Task: estimate the PBEsol, harmonic result for orthorhombic LiCa2Pt2 (Immm).
Answer: ratio of the lowest phonon gap's upper edge to its lower (1 if there is no gap) by PBEsol 1.16, zero-point energy by PBEsol 32.1 meV per atom and vibrational entropy at 298 K by PBEsol 178.0 J/(mol K)

Task: estimate the GGA-PBEsol result for tetragonal Pb2MoWO8 (I-4).
Answer: mean electronic relative permittivity 5.306, mean linear thermal expansion coefficient at 300 K 14.95 10⁻⁶/K, mean Grüneisen parameter at 300 K 1.495, heat capacity at constant pressure at 300 K 240.8 J/(mol K), entropy at 298.15 K 324.8 J/(mol K) and long-wavelength refractive index (mean over directions) 2.303

Task: estimate the PET-OMAD-S (machine-learned potential) result for rock-salt RbCl.
Answer: mean linear thermal expansion coefficient at 300 K 37.44 10⁻⁶/K, mean Grüneisen parameter at 300 K 1.565, heat capacity at constant pressure at 300 K 51.62 J/(mol K) and entropy at 298.15 K 95.90 J/(mol K)
Measurements on it find a linear thermal expansion coefficient of 35.5 10⁻⁶/K (rocksalt, 293 K), a Grüneisen parameter of 1.57 (NaCl structure, 298 K, thermal expansion data), a heat capacity of 51 J/(mol K) (283 K) and a standard entropy of 96 J/(mol K) (cubic, 298 K).

Task: estimate the PET-OMAD-S (machine-learned potential) result for CdZnTe2 (P3m1).
Answer: lowest optical phonon at the zone centre (negative if imaginary) 33.34 cm⁻¹, mean linear thermal expansion coefficient at 300 K 6.268 10⁻⁶/K, thermal expansion coefficient across the c axis at 300 K 16.91 10⁻⁶/K, thermal expansion coefficient along the c axis at 300 K -15.02 10⁻⁶/K, mean Grüneisen parameter at 300 K 0.623 and heat capacity at constant pressure at 300 K 97.20 J/(mol K)

Task: estimate the r2SCAN, harmonic result for ullmannite-type IrSbS (element: Sb).
Answer: ratio of the lowest phonon gap's upper edge to its lower (1 if there is no gap) by r2SCAN 1.18, zero-point energy by r2SCAN 39.5 meV per atom, vibrational entropy at 298 K by r2SCAN 84.3 J/(mol K), mean frequency of Sb's vibrations by r2SCAN 178 cm⁻¹, mean force constant of Sb by r2SCAN 253 N/m and root-mean-square displacement of Sb along one axis at 0 K by r2SCAN 0.03 Å

Q: What does PBEsol, quasi-harmonic to first order, at constant pressure, with the electrons' part, if any give for Y2Au2Sn (P42/mnm)?
A: The heat capacity at constant pressure at 300 K by PBEsol is 127.0 J/(mol K).

Q: What does PBEsol, harmonic give for cubic KCaPd2H6 (Fm-3m) (element: H)?
A: The ratio of the lowest phonon gap's upper edge to its lower (1 if there is no gap) by PBEsol is 1.08, the zero-point energy by PBEsol is 109.7 meV per atom, the vibrational entropy at 298 K by PBEsol is 153 J/(mol K), the harmonic heat capacity at 298 K by PBEsol is 138 J/(mol K), the mean frequency of H's vibrations by PBEsol is 881 cm⁻¹ and the root-mean-square displacement of H along one axis at 298 K by PBEsol is 0.154 Å.

Q: What does PBEsol, harmonic give for hexagonal SmCd2 (P6/mmm)?
A: The ratio of the lowest phonon gap's upper edge to its lower (1 if there is no gap) by PBEsol is 1, the zero-point energy by PBEsol is 17.5 meV per atom and the vibrational entropy at 298 K by PBEsol is 139.8 J/(mol K).

Q: What does PBEsol, harmonic give for Cs2ZnO2 (Ibam)?
A: The ratio of the lowest phonon gap's upper edge to its lower (1 if there is no gap) by PBEsol is 1.22, the zero-point energy by PBEsol is 33.3 meV per atom and the vibrational entropy at 298 K by PBEsol is 195.5 J/(mol K).

Task: estimate the harmonic phonons (r2SCAN+U, with PBEsol+U's Born charges) result for ilmenite-type CoTiO3.
Answer: ratio of the lowest phonon gap's upper edge to its lower (1 if there is no gap) by r2SCAN+U 1, zero-point energy by r2SCAN+U 68.5 meV per atom, vibrational entropy at 298 K by r2SCAN+U 86.0 J/(mol K) and harmonic heat capacity at 298 K by r2SCAN+U 94.5 J/(mol K)
In the lab, it shows a standard entropy of 96.9 J/(mol K) (trigonal, 298 K) and a heat capacity of 107.77 J/(mol K) (298 K).

Q: What does a learned potential, harmonic, at constant volume, on a structure that the potential relaxed and DFT didn't give for rhombohedral Ti4NbC4N (R-3m)?
A: The harmonic heat capacity at 298 K by a learned potential is 172 J/(mol K).

Task: estimate the PBEsol, harmonic result for AlB2-type ScB2 (P6/mmm).
Answer: ratio of the lowest phonon gap's upper edge to its lower (1 if there is no gap) by PBEsol 1, zero-point energy by PBEsol 91.5 meV per atom, vibrational entropy at 298 K by PBEsol 33.0 J/(mol K) and harmonic heat capacity at 298 K by PBEsol 47.7 J/(mol K)

Task: estimate the a learned potential, quasi-harmonic to first order, at constant pressure, on a structure that the potential relaxed and DFT didn't result for MgNiN (P42/mmc).
Answer: heat capacity at constant pressure at 300 K by a learned potential 61.5 J/(mol K)

Task: estimate the GGA-PBEsol result for tetragonal NbSiC2 (P-4m2).
Answer: lowest optical phonon at the zone centre (negative if imaginary) 190.5 cm⁻¹, mean linear thermal expansion coefficient at 300 K 0.419 10⁻⁶/K, mean Grüneisen parameter at 300 K 0.101, heat capacity at constant pressure at 300 K 72.52 J/(mol K) and entropy at 298.15 K 72.44 J/(mol K)

Task: estimate the GGA-PBEsol result for cubic AlB3As4 (P-43m).
Answer: mean linear thermal expansion coefficient at 300 K 4.545 10⁻⁶/K, mean Grüneisen parameter at 300 K 0.773, heat capacity at constant pressure at 300 K 153.44 J/(mol K) and entropy at 298.15 K 156.48 J/(mol K)

Q: What does a learned potential, harmonic, at constant volume, on a structure that the potential relaxed and DFT didn't give for hexagonal ordered Ba0.5Sr0.5O (P63/mmc)?
A: The harmonic heat capacity at 298 K by a learned potential is 45.2 J/(mol K).

Q: What does PET-MAD, harmonic (on a structure that the potential relaxed and DFT didn't) give for ThScIn6 (Fm-3m) (element: Sc)?
A: The ratio of the lowest phonon gap's upper edge to its lower (1 if there is no gap) by a learned potential is 1, the zero-point energy by a learned potential is 17.9 meV per atom, the vibrational entropy at 298 K by a learned potential is 370.4 J/(mol K), the harmonic heat capacity at 298 K by a learned potential is 195.2 J/(mol K), the mean frequency of Sc's vibrations by a learned potential is 121 cm⁻¹ and the root-mean-square displacement of Sc along one axis at 298 K by a learned potential is 0.139 Å.

Task: estimate the a learned potential, harmonic, on a structure that the potential relaxed and DFT didn't result for trigonal NaAgSc2O4 (P-3m1).
Answer: ratio of the lowest phonon gap's upper edge to its lower (1 if there is no gap) by a learned potential 1, zero-point energy by a learned potential 62.1 meV per atom and vibrational entropy at 298 K by a learned potential 160.0 J/(mol K)

Task: estimate the harmonic phonons (r2SCAN+U, with PBE+U's Born charges) result for tetragonal MgVO2 (P4/mmm).
Answer: ratio of the lowest phonon gap's upper edge to its lower (1 if there is no gap) by r2SCAN+U 1, zero-point energy by r2SCAN+U 67.8 meV per atom, vibrational entropy at 298 K by r2SCAN+U 63.2 J/(mol K) and harmonic heat capacity at 298 K by r2SCAN+U 76.8 J/(mol K)

Q: What does PET-OMAD-S (machine-learned potential) give for CaGe2 (P-3m1)?
A: The entropy at 298.15 K is 110.85 J/(mol K).

Q: What does PET-OMAD-S (machine-learned potential) give for half-Heusler MgPdSb?
A: The mean linear thermal expansion coefficient at 300 K is 13.72 10⁻⁶/K, the mean Grüneisen parameter at 300 K is 1.800, the heat capacity at constant pressure at 300 K is 72.78 J/(mol K) and the entropy at 298.15 K is 107.88 J/(mol K).

Task: estimate the r2SCAN+rVV10, quasi-harmonic to first order, at constant pressure result for rock-salt LaSb.
Answer: heat capacity at constant pressure at 300 K by r2SCAN 49.4 J/(mol K)

Task: estimate the LDA result for rock-salt SrS (Fm-3m).
Answer: mean linear thermal expansion coefficient at 300 K 12.26 10⁻⁶/K, mean Grüneisen parameter at 300 K 1.417, heat capacity at constant pressure at 300 K 47.82 J/(mol K) and entropy at 298.15 K 66.26 J/(mol K)
Experimentally, it has a linear thermal expansion coefficient of 14 10⁻⁶/K (rock salt, 298 K), a heat capacity of 48.7 J/(mol K) (298 K) and a standard entropy of 68.2 J/(mol K) (cubic, 298 K).

Q: What does GGA-PBEsol give for hcp Mg?
A: The entropy at 298.15 K is 31.47 J/(mol K).
Experimentally, it has a standard entropy of 33 J/(mol K) (298 K).

Q: What does PET-OMAD-S (machine-learned potential) give for cubic CoRu3Al4 (Im-3m)?
A: The mean linear thermal expansion coefficient at 300 K is 8.495 10⁻⁶/K, the mean Grüneisen parameter at 300 K is 1.778, the heat capacity at constant pressure at 300 K is 178.40 J/(mol K) and the entropy at 298.15 K is 192.24 J/(mol K).

Task: estimate the GGA-PBEsol result for 2H-CuInO2 (P63/mmc).
Answer: lowest optical phonon at the zone centre (negative if imaginary) 36.91 cm⁻¹, mean linear thermal expansion coefficient at 300 K 3.692 10⁻⁶/K, thermal expansion coefficient across the c axis at 300 K 4.512 10⁻⁶/K, mean Grüneisen parameter at 300 K 0.571, heat capacity at constant pressure at 300 K 80.88 J/(mol K) and entropy at 298.15 K 98.72 J/(mol K)

Task: estimate the PBEsol, quasi-harmonic to first order, at constant pressure result for hexagonal PaB2 (P6/mmm).
Answer: heat capacity at constant pressure at 300 K by PBEsol 53.7 J/(mol K)

Q: What does a learned potential, quasi-harmonic to first order, at constant pressure, on a structure that the potential relaxed and DFT didn't give for hexagonal Zr5Ge3B (P63/mcm)?
A: The heat capacity at constant pressure at 300 K by a learned potential is 205.2 J/(mol K).

Task: estimate the PBEsol, harmonic, at constant volume result for HfIrGe (Pnma) (element: Ge).
Answer: harmonic heat capacity at 298 K by PBEsol 71.1 J/(mol K)

Task: estimate the PBEsol, harmonic result for CsZnAs (P63/mmc) (element: Cs).
Answer: ratio of the lowest phonon gap's upper edge to its lower (1 if there is no gap) by PBEsol 1.06, zero-point energy by PBEsol 20.6 meV per atom, vibrational entropy at 298 K by PBEsol 138.0 J/(mol K), harmonic heat capacity at 298 K by PBEsol 72.6 J/(mol K), mean frequency of Cs's vibrations by PBEsol 53 cm⁻¹ and root-mean-square displacement of Cs along one axis at 298 K by PBEsol 0.157 Å

Task: estimate the PET-OMAD-S (machine-learned potential) result for Ti2RuAl (P4/mmm).
Answer: lowest optical phonon at the zone centre (negative if imaginary) 171.0 cm⁻¹, mean linear thermal expansion coefficient at 300 K 11.57 10⁻⁶/K, mean Grüneisen parameter at 300 K 2.020, heat capacity at constant pressure at 300 K 92.56 J/(mol K) and entropy at 298.15 K 111.56 J/(mol K)

Task: estimate the r2SCAN+U, quasi-harmonic to first order, at constant pressure result for spinel Li2MnCl4.
Answer: heat capacity at constant pressure at 300 K by r2SCAN+U 170.1 J/(mol K)